Crystal; Symmetry; Method; Average nearest-neighbor distance around Hg (CN = 6) [angstrom]
F₁₀HgIn₂Zn; #2; HSE; 2.311